Simulation summary

1. ZrCuSr₂S₅ (space group #36): r2SCAN resistivity × MFP, worst axis 873 ×10⁻¹⁶ Ω m²
2. CaCoZnP (space group P4/nmm): r2SCAN resistivity × MFP, worst axis 44.1 ×10⁻¹⁶ Ω m², current spin polarization 11 %